Y3LiAg2Mg3 [No. 38] by r²SCAN → conventional cell volume (18 atoms) 436.4 Å³
ZrNH [No. 11] by r²SCAN → volume of the unit cell (Z = 2) 73.20 Å³
Ti2AuB2 [No. 65] by GGA-PBEsol → cell volume V 115.3 Å³, number of atoms in the cell 10
AuSbO2 [No. 99] by PBE+D3(BJ) → unit cell volume (Z = 1) 58.53 Å³, volume per atom 14.63 Å³
TiCo2Al3 [No. 123] by GGA-PBEsol → volume of the unit cell (Z = 1) 76.38 Å³
NaAcO2 [No. 166] by HSE → volume of the unit cell (hexagonal axes, 12 atoms) 210.8 Å³, volume per atom 17.57 Å³
Al3AsSb2 [P3m1] by GGA-PBEsol → cell volume 162.0 Å³, number of atoms in the cell 6, volume per atom 26.99 Å³
HfCo6Zn5Ga [P-6m2] by GGA-PBE → volume of the unit cell (Z = 1) 174.2 Å³
Lu7TiNb8C16 [No. 2] by r²SCAN → unit-cell volume (32 atoms) 393.6 Å³
chalcopyrite MgSnAs2 by PW91 → unit-cell volume (Z = 4) 456.1 Å³
VP2O7 [No. 4] by r²SCAN+U → volume of the unit cell (20 atoms) 223.6 Å³
WPtPd [No. 44] by EAM (force field) → volume of the conventional unit cell (Z = 2) 96.39 Å³
Ba2SrZr3O9 [No. 194] by rigid-ion Morse (force field) → cell volume (Z = 2) 462.8 Å³, volume per atom 15.43 Å³
Hf2CdB3 [No. 166] by r²SCAN → unit-cell volume (hexagonal axes) 459.4 Å³, number of atoms in the cell 36, volume per atom 12.76 Å³
Hf6NiSi2 [P-62m] by r²SCAN → cell volume 166.7 Å³, number of formula units Z 1
GaS [R-3m] by rev-vdW-DF2 → unit cell volume (hexagonal axes, 12 atoms) 263.2 Å³
C38-type manganese aluminum germanide by r²SCAN → cell volume V (Z = 2) 89.04 Å³
K3MgH5 [No. 140] by r²SCAN → unit-cell volume 668.5 Å³, number of formula units Z 4, volume per atom 18.57 Å³
Au [Fm-3m] by r²SCAN0 → conventional cell volume (4 atoms) 69.64 Å³
ZnSn4 [No. 68] by r²SCAN → cell volume V 506.5 Å³, number of formula units Z 4
Mg2Zn5Se2Te5 [R3m] by SevenNet-0 (machine-learned potential) → cell volume (hexagonal axes) 1215 Å³, number of atoms in the cell 42
SrIr2Al2 [No. 129] by r²SCAN → unit cell volume (Z = 2) 189.6 Å³, volume per atom 18.96 Å³
Pt8Ge3Si5 [No. 6] by r²SCAN → conventional cell volume 249.6 Å³, number of formula units Z 1, volume per atom 15.60 Å³
K3Al2As3 [No. 216] by r²SCAN+rVV10 → unit cell volume (64 atoms) 2476 Å³